DFT results

r²SCAN+U gives BaLa2TiO5 (Immm, no. 71) a cell volume (18 atoms) of 281.9 Å³ and a volume per atom of 15.66 Å³.